1. Cs2ThSe3 [C2/m]: r2SCAN+rVV10 thorium electric field gradient (V_zz) -1.54 ×10²¹ V/m², asymmetry parameter η of the Th EFG tensor 0.45, Th quadrupolar coupling constant C_Q (absolute value) 116 MHz, position of the highest-frequency peak in the thorium NQR spectrum 33.5 MHz
2. TlTaS3 [Pnma]: r²SCAN thallium electric field gradient (V_zz) -5.64 ×10²¹ V/m², asymmetry parameter η of the Tl EFG tensor 0.93, tantalum electric field gradient (V_zz) -4.46 ×10²¹ V/m², asymmetry parameter η of the Ta EFG tensor 0.11, Ta quadrupolar coupling constant C_Q (absolute value) 342 MHz, position of the highest-frequency peak in the tantalum NQR spectrum 73.2 MHz
3. MoAl5 [P6_322]: r²SCAN molybdenum electric field gradient (V_zz) 7.02 ×10²¹ V/m², asymmetry parameter η of the Mo EFG tensor 0.00, Mo quadrupolar coupling constant C_Q (absolute value) 3.73 MHz, position of the highest-frequency peak in the molybdenum NQR spectrum 1.12 MHz
4. La2GaSi [P2_1/m]: r²SCAN gallium electric field gradient (V_zz) 4.50 ×10²¹ V/m², asymmetry parameter η of the Ga EFG tensor 0.99, Ga quadrupolar coupling constant C_Q (absolute value) 18.6 MHz, position of the highest-frequency peak in the gallium NQR spectrum 10.7 MHz, silicon electric field gradient (V_zz) -1.97 ×10²¹ V/m², asymmetry parameter η of the Si EFG tensor 0.91
5. BaRh2Bi2 [Fddd]: r2SCAN+rVV10 bismuth electric field gradient (V_zz) 51.9 ×10²¹ V/m², asymmetry parameter η of the Bi EFG tensor 0.16, Bi quadrupolar coupling constant C_Q (absolute value) 529 MHz, position of the highest-frequency peak in the bismuth NQR spectrum 88.0 MHz
6. Ba2Ca(BO3)2 [R-3m]: r²SCAN barium electric field gradient (V_zz) 18.0 ×10²¹ V/m², asymmetry parameter η of the Ba EFG tensor 0.00, Ba quadrupolar coupling constant C_Q (absolute value) 103 MHz, position of the highest-frequency peak in the barium NQR spectrum 51.4 MHz, calcium electric field gradient (V_zz) -1.26 ×10²¹ V/m², asymmetry parameter η of the Ca EFG tensor 0.00
7. Na5LuW4O16 [I4_1/a]: r²SCAN lutetium electric field gradient (V_zz) -5.15 ×10²¹ V/m², asymmetry parameter η of the Lu EFG tensor 0.00, Lu quadrupolar coupling constant C_Q (absolute value) 435 MHz, position of the highest-frequency peak in the lutetium NQR spectrum 93.2 MHz, tungsten electric field gradient (V_zz) -18.7 ×10²¹ V/m², asymmetry parameter η of the W EFG tensor 0.21
8. Ba5Al5Sn [P-6m2]: r²SCAN tin electric field gradient (V_zz) 2.96 ×10²¹ V/m², asymmetry parameter η of the Sn EFG tensor 0.00
9. Ti4Ni3Zn [R-3m]: r²SCAN zinc electric field gradient (V_zz) -1.43 ×10²¹ V/m², asymmetry parameter η of the Zn EFG tensor 0.04, Zn quadrupolar coupling constant C_Q (absolute value) 4.23 MHz, position of the highest-frequency peak in the zinc NQR spectrum 1.27 MHz
10. Ba2Pd12P7 [P-3]: r²SCAN barium electric field gradient (V_zz) 1.85 ×10²¹ V/m², asymmetry parameter η of the Ba EFG tensor 0.00, Ba quadrupolar coupling constant C_Q (absolute value) 10.5 MHz, position of the highest-frequency peak in the barium NQR spectrum 5.27 MHz
11. Pt2Cu2P [Ccc2]: r²SCAN copper electric field gradient (V_zz) 4.02 ×10²¹ V/m², asymmetry parameter η of the Cu EFG tensor 0.50, Cu quadrupolar coupling constant C_Q (absolute value) 21.4 MHz, position of the highest-frequency peak in the copper NQR spectrum 11.1 MHz, phosphorus electric field gradient (V_zz) -1.50 ×10²¹ V/m², asymmetry parameter η of the P EFG tensor 0.25
12. MgNi2Sn [P6_3/mmc]: r²SCAN magnesium electric field gradient (V_zz) 2.90 ×10²¹ V/m², asymmetry parameter η of the Mg EFG tensor 0.00, Mg quadrupolar coupling constant C_Q (absolute value) 14.0 MHz, position of the highest-frequency peak in the magnesium NQR spectrum 4.19 MHz, nickel electric field gradient (V_zz) -0.88 ×10²¹ V/m², asymmetry parameter η of the Ni EFG tensor 0.00
13. Ac2NBr3 [Ibam]: r2SCAN+rVV10 actinium electric field gradient (V_zz) 16.7 ×10²¹ V/m², asymmetry parameter η of the Ac EFG tensor 0.88, nitrogen electric field gradient (V_zz) -0.84 ×10²¹ V/m², asymmetry parameter η of the N EFG tensor 0.46, N quadrupolar coupling constant C_Q (absolute value) 0.414 MHz, position of the highest-frequency peak in the nitrogen NQR spectrum 0.358 MHz
14. AuTiS2 [P6_3/mmc]: r²SCAN titanium electric field gradient (V_zz) -3.97 ×10²¹ V/m², asymmetry parameter η of the Ti EFG tensor 0.00, Ti quadrupolar coupling constant C_Q (absolute value) 23.7 MHz, position of the highest-frequency peak in the titanium NQR spectrum 5.08 MHz, sulfur electric field gradient (V_zz) 5.93 ×10²¹ V/m², asymmetry parameter η of the S EFG tensor 0.00
15. K3Cu3Ta2Se8 [C2/c]: r2SCAN+rVV10 tantalum electric field gradient (V_zz) 7.83 ×10²¹ V/m², asymmetry parameter η of the Ta EFG tensor 1, Ta quadrupolar coupling constant C_Q (absolute value) 601 MHz, position of the highest-frequency peak in the tantalum NQR spectrum 115 MHz
16. Ti2PTe [R3m]: r²SCAN phosphorus electric field gradient (V_zz) 0.75 ×10²¹ V/m², asymmetry parameter η of the P EFG tensor 0.00, tellurium electric field gradient (V_zz) 5.79 ×10²¹ V/m², asymmetry parameter η of the Te EFG tensor 0.00
17. KTlRuO4 [P-1]: r2SCAN+rVV10 potassium electric field gradient (V_zz) -2.12 ×10²¹ V/m², asymmetry parameter η of the K EFG tensor 0.56, K quadrupolar coupling constant C_Q (absolute value) 3.09 MHz, position of the highest-frequency peak in the potassium NQR spectrum 1.62 MHz, thallium electric field gradient (V_zz) -10.7 ×10²¹ V/m², asymmetry parameter η of the Tl EFG tensor 0.83
18. Ca3ScTe4 [Cmmm]: r2SCAN+rVV10 scandium electric field gradient (V_zz) -0.47 ×10²¹ V/m², asymmetry parameter η of the Sc EFG tensor 0.81, Sc quadrupolar coupling constant C_Q (absolute value) 2.50 MHz, position of the highest-frequency peak in the scandium NQR spectrum 0.498 MHz
19. Sr2Pt3Al9 [Cmcm]: r²SCAN strontium electric field gradient (V_zz) -0.38 ×10²¹ V/m², Sr quadrupolar coupling constant C_Q (absolute value) 2.82 MHz, position of the highest-frequency peak in the strontium NQR spectrum 0.467 MHz
20. Cu3SnBr2F6 [C2/m]: r2SCAN+U tin electric field gradient (V_zz) -13.4 ×10²¹ V/m², asymmetry parameter η of the Sn EFG tensor 0.07, bromine electric field gradient (V_zz) 18.8 ×10²¹ V/m², asymmetry parameter η of the Br EFG tensor 1, Br quadrupolar coupling constant C_Q (absolute value) 141 MHz, position of the highest-frequency peak in the bromine NQR spectrum 81.1 MHz
21. CuSnVS4 [Imma]: r²SCAN copper electric field gradient (V_zz) -0.59 ×10²¹ V/m², asymmetry parameter η of the Cu EFG tensor 0.97, Cu quadrupolar coupling constant C_Q (absolute value) 3.12 MHz, position of the highest-frequency peak in the copper NQR spectrum 1.79 MHz, tin electric field gradient (V_zz) -1.26 ×10²¹ V/m², asymmetry parameter η of the Sn EFG tensor 0.27
22. SrAg4Si2 [Cmmm]: r²SCAN strontium electric field gradient (V_zz) 0.85 ×10²¹ V/m², asymmetry parameter η of the Sr EFG tensor 0.57, Sr quadrupolar coupling constant C_Q (absolute value) 6.26 MHz, position of the highest-frequency peak in the strontium NQR spectrum 1.01 MHz, silicon electric field gradient (V_zz) 2.04 ×10²¹ V/m², asymmetry parameter η of the Si EFG tensor 0.07
23. CaPtAg [Imma]: r²SCAN calcium electric field gradient (V_zz) -0.57 ×10²¹ V/m², asymmetry parameter η of the Ca EFG tensor 1, Ca quadrupolar coupling constant C_Q (absolute value) 0.567 MHz, position of the highest-frequency peak in the calcium NQR spectrum 0.109 MHz, silver electric field gradient (V_zz) -14.6 ×10²¹ V/m², asymmetry parameter η of the Ag EFG tensor 0.43
24. PbMgF6 [R-3]: r²SCAN lead electric field gradient (V_zz) -2.21 ×10²¹ V/m², asymmetry parameter η of the Pb EFG tensor 0.00, magnesium electric field gradient (V_zz) -0.196 ×10²¹ V/m², asymmetry parameter η of the Mg EFG tensor 0.00, Mg quadrupolar coupling constant C_Q (absolute value) 0.944 MHz, position of the highest-frequency peak in the magnesium NQR spectrum 0.283 MHz
25. Ca3GaAs3 [Cmce]: r2SCAN+rVV10 gallium electric field gradient (V_zz) -2.64 ×10²¹ V/m², asymmetry parameter η of the Ga EFG tensor 0.53, Ga quadrupolar coupling constant C_Q (absolute value) 10.9 MHz, position of the highest-frequency peak in the gallium NQR spectrum 5.71 MHz
26. CsKGeBr4 [I4mm]: r2SCAN+rVV10 cesium electric field gradient (V_zz) -0.54 ×10²¹ V/m², asymmetry parameter η of the Cs EFG tensor 0.00, Cs quadrupolar coupling constant C_Q (absolute value) 0.045 MHz, position of the highest-frequency peak in the cesium NQR spectrum 0.010 MHz, potassium electric field gradient (V_zz) -0.95 ×10²¹ V/m², asymmetry parameter η of the K EFG tensor 0.00
27. RbBiP2S6 [P2_1]: r2SCAN+rVV10 rubidium electric field gradient (V_zz) -1.67 ×10²¹ V/m², asymmetry parameter η of the Rb EFG tensor 0.45, Rb quadrupolar coupling constant C_Q (absolute value) 5.40 MHz, position of the highest-frequency peak in the rubidium NQR spectrum 2.79 MHz, bismuth electric field gradient (V_zz) -10.2 ×10²¹ V/m², asymmetry parameter η of the Bi EFG tensor 0.93
28. Ca2InGa6 [P-3m1]: r²SCAN calcium electric field gradient (V_zz) 0.33 ×10²¹ V/m², asymmetry parameter η of the Ca EFG tensor 0.00, Ca quadrupolar coupling constant C_Q (absolute value) 0.326 MHz, position of the highest-frequency peak in the calcium NQR spectrum 0.070 MHz, indium electric field gradient (V_zz) -2.73 ×10²¹ V/m², asymmetry parameter η of the In EFG tensor 0.00
29. Cs2Ag2Se3 [C2/c]: r2SCAN+rVV10 cesium electric field gradient (V_zz) 5.94 ×10²¹ V/m², asymmetry parameter η of the Cs EFG tensor 0.29, Cs quadrupolar coupling constant C_Q (absolute value) 0.492 MHz, position of the highest-frequency peak in the cesium NQR spectrum 0.105 MHz, silver electric field gradient (V_zz) -17.9 ×10²¹ V/m², asymmetry parameter η of the Ag EFG tensor 0.50
30. C20H22F4I2N4O2 [P-1]: r2SCAN+rVV10 oxygen electric field gradient (V_zz) -14.7 ×10²¹ V/m², asymmetry parameter η of the O EFG tensor 0.38, O quadrupolar coupling constant C_Q (absolute value) 9.13 MHz, position of the highest-frequency peak in the oxygen NQR spectrum 2.66 MHz, iodine electric field gradient (V_zz) 121 ×10²¹ V/m², asymmetry parameter η of the I EFG tensor 0.01
31. Li2ScInCl6 [R-3]: r2SCAN+rVV10 lithium electric field gradient (V_zz) 0.006 ×10²¹ V/m², asymmetry parameter η of the Li EFG tensor 0.00, Li quadrupolar coupling constant C_Q (absolute value) 0.0057 MHz, position of the highest-frequency peak in the lithium NQR spectrum 0.0029 MHz, scandium electric field gradient (V_zz) 0.36 ×10²¹ V/m², asymmetry parameter η of the Sc EFG tensor 0.00
32. Ra2BiIrO6 [Fm-3m]: r²SCAN bismuth electric field gradient (V_zz) 0.00 ×10²¹ V/m², oxygen electric field gradient (V_zz) 9.78 ×10²¹ V/m², asymmetry parameter η of the O EFG tensor 0.00, O quadrupolar coupling constant C_Q (absolute value) 6.06 MHz, position of the highest-frequency peak in the oxygen NQR spectrum 1.82 MHz